## InAs (110) (F$\bar{4}$3m)/CuInTe$_2$ (110) (I$\bar{4}$2d) junction
HSE06 results
remark: this method missed its lab check
conduction band offset (film relative to the substrate): -0.86 eV